m-ZrO2, point defect V(Zr) by hybrid DFT (HSE06) (remark: v_Zr can rearrange into a lower defect; shallow levels aren't counted) => lowest stable charge state q_min -4 e